DFT results

Within PBEsol+DMFT, Mn₂N [P6₃/mmc] is found to have an electronic specific-heat coefficient γ of 9.618 mJ/(mol K²). Within PBEsol+DMFT, C14 Co₂Ta [P6₃/mmc] (+4.5% uniaxial strain along [11-20], other dimensions held) is found to have an electronic specific-heat coefficient γ of 14.616 mJ/(mol K²). Within PBEsol+DMFT, CaCoAuSiGe [P-4m2] (2 + 2 superlattice) is found to have an electronic specific-heat coefficient γ of 23.305 mJ/(mol K²). GeO₂V [R3̄m] was studied in PBEsol+DMFT, where its electronic specific-heat coefficient γ equals 78.92 mJ/(mol K²). Co₆PtRh [P4/mmm] (-3% biaxial strain in the (100) plane) was studied in PBEsol+DMFT, where its electronic specific-heat coefficient γ equals 96.40 mJ/(mol K²). Within PBEsol+DMFT, Co3CuAl2 [P4mm] (+3% biaxial strain in the (001) plane) is found to have an electronic specific-heat coefficient γ of 47.802 mJ/(mol K²). Within PBEsol+DMFT, a (110)-oriented surface of AlNiRh₂ [Fm3̄m] (8.3 Å film) is found to have an electronic specific-heat coefficient γ of 23.896 mJ/(mol K²). Within PBEsol+DMFT, Co2PtNi [Pmma] (at 8 GPa) is found to have an electronic specific-heat coefficient γ of 57.80 mJ/(mol K²). Within PBEsol+DMFT, antiperovskite Cr₃NPt (remark: not the ground state) is found to have an electronic specific-heat coefficient γ of 35.975 mJ/(mol K²). Within PBEsol+DMFT, Nb4AlSiN2 [P-6m2] is found to have an electronic specific-heat coefficient γ of 6.632 mJ/(mol K²). Within PBEsol+DMFT, CoNi₄ [R3̄m] (+1.2% uniaxial strain along [0001]) is found to have an electronic specific-heat coefficient γ of 83.05 mJ/(mol K²). Within PBEsol+DMFT, CaRhFeAs2 [F222] is found to have an electronic specific-heat coefficient γ of 13.095 mJ/(mol K²).